Compound & Symmetry & Case & Method & Electron mass in HSE06, in the lightest direction [mₑ] & Electron mass in HSE06, in the heaviest direction [mₑ] & Assured density-of-states mass of the electrons in HSE06 [mₑ] & Complexity factor of the electrons in HSE06 & Assured complexity factor of the electrons in HSE06 & Least vertical distance from the electrons' band to the next, near its edge, in HSE06 [eV] \\
\hline
calcium metatantalate & Pnma & carriers: electrons & HSE06 & 0.89 & 6.87 & 2.02 & 1.4 & 1.4 & 0.10 \\